First-principles data

- tetragonal Fe1 Ga1 N2 (I-42d), double counting: following, kelvin: 600: PBEsol+DMFT at 600 K, paramagnetic paramagnetic DMFT band gap 2.4 eV, largest long-lived local moment along one axis in paramagnetic DMFT 4.5 μ_B, largest equal-time local moment along one axis in DMFT 4.53 μ_B